Simulation summary

ScCdAlO4 (space group R3m), on the lattice of ScZnAlO4 | HSE06+BSE | lowest direct exciton binding energy 0.701 eV | energy of the lowest optically active exciton 3.506 eV | RI at 589 nm (incl. excitons) 2.034